Calculated properties

We ran DFT-r2SCAN on CeTh3O8 (space group No. 12) and found that its unit-cell volume is 2066 Å³, its number of atoms in the cell is 144 and its volume per atom is 14.35 Å³.
When Li2AuTaTe4 (space group No. 28) is calculated with DFT-r2SCAN, the volume of the unit cell is 543.7 Å³ and the number of formula units Z is 2.
When Ca4Bi4WO13 (space group No. 83) is calculated with r2SCAN+rVV10, the cell volume is 406.6 Å³ and the number of atoms in the cell is 22.
We ran DFT-r2SCAN on kotulskite (PdTe) (space group P63/mmc) and found that its conventional cell volume (Z = 2) is 87.04 Å³.
When NaY(SO4)2 (space group P21/m) is calculated with DFT-r2SCAN, the volume of the conventional unit cell is 304.6 Å³ and the number of atoms in the cell is 24.
We ran SevenNet-0+D3(BJ) (machine-learned potential) on MgHg4S5 (space group No. 186) and found that its conventional cell volume is 505.2 Å³ and its number of formula units Z is 2.
When Ge2Bi2STe4 (space group Cm) is calculated with DFT-PBE, the unit cell volume (18 atoms) is 581.3 Å³.
We ran rev-vdW-DF2 on CdHgH2F2 (space group No. 65) and found that its unit cell volume is 171.0 Å³ and its number of formula units Z is 2.
When TlSc(SO4)2 (space group No. 164) is calculated with r2SCAN+rVV10, the unit-cell volume (12 atoms) is 185.3 Å³.
We ran PET-OMAD-S+D3(BJ) (machine-learned potential) on Sr2HgB2O6 (space group R-3m) and found that its cell volume (hexagonal axes) is 416.8 Å³ and its number of formula units Z is 3.
When GeTa2Te6 (space group No. 12) is calculated with r2SCAN+rVV10, the unit cell volume (Z = 2) is 537.5 Å³ and the volume per atom is 29.86 Å³.
When Ti2PtAl (space group No. 139) is calculated with EAM (force field) (remark: doubtful: it relaxed to a cell whose proportions differ from the given one's by over 8%), the unit cell volume (8 atoms) is 132.1 Å³.
We ran SevenNet-l3i5 (machine-learned potential) on RuPtNi2Si4 (space group No. 6) and found that its cell volume V (Z = 1) is 107.3 Å³ and its volume per atom is 13.42 Å³.
We ran DFT-r2SCAN on Sc2TiO5 (space group No. 36) and found that its conventional cell volume (32 atoms) is 398.7 Å³.
We ran DFT-r2SCAN on NaMn2CuAs2 (space group No. 109) and found that its unit cell volume is 453.6 Å³ and its number of atoms in the cell is 24.
When B2NP (space group No. 156) is calculated with PBE+D3(BJ), the unit cell volume (8 atoms) is 83.95 Å³.
We ran DFT-PBEsol on K2PdPt2Te4 (space group No. 69) and found that its unit cell volume (36 atoms) is 1082 Å³.
When TaRu3 (space group No. 221) is calculated with PET-OMAD-S (machine-learned potential), the unit-cell volume is 57.13 Å³, the number of atoms in the cell is 4 and the volume per atom is 14.28 Å³.
When RbLiIrCl6 (space group No. 163) is calculated with PET-OMat-S (machine-learned potential), the unit cell volume (Z = 2) is 530.1 Å³ and the volume per atom is 29.45 Å³.
We ran DFT-r2SCAN on ordered Sn0.5Ge0.5O2 (space group No. 65) and found that its volume of the conventional unit cell (12 atoms) is 128.6 Å³.
When Be2Sn2SbP3 (space group C2) is calculated with DFT-r2SCAN, the cell volume V is 348.0 Å³ and the number of formula units Z is 2.
We ran DFT-PBE on Mg5Be2B12 (space group No. 191) and found that its cell volume (Z = 1) is 177.3 Å³.
When Mg3LiCu2 (space group No. 123) is calculated with OFR2, the unit-cell volume is 98.31 Å³ and the number of atoms in the cell is 6.
When gamma-MoC is calculated with DFT-PBEsol, the unit-cell volume (2 atoms) is 20.35 Å³.